Computed values

compound & symmetry & functional & result \\
\hline
EuFe$_{4}$Sb$_{12}$ & Im$\bar{3}$, No. 204 & r²SCAN & volume of the conventional unit cell 778.6 Å³; number of atoms in the cell 34; volume per atom 22.90 Å³ \\
SiGe & P2$_1$/m & GFN1-xTB (tight binding) & volume of the conventional unit cell 184.9 Å³; number of formula units Z 4; volume per atom 23.11 Å³ \\